Calculations on the titanium tin sulfide Ti2SnS (space group R3m) with r2SCAN meta-GGA yield a volume of the unit cell (hexagonal axes, Z = 3) of 211.7 Å³ and a volume per atom of 17.64 Å³.

With DFT (PBEsol), we obtain for AlSb (space group F-43m) a unit cell volume of 234.8 Å³, a number of atoms in the cell of 8 and a volume per atom of 29.35 Å³.

Calculations on Sr2Ca2Cd2P2BiSb (space group Cm) with DFT (PBEsol) yield a cell volume (Z = 2) of 555.1 Å³.

With DFT (PBEsol), we obtain for FePt2Ag (space group P4/mmm) a unit cell volume of 58.21 Å³ and a number of formula units Z of 1.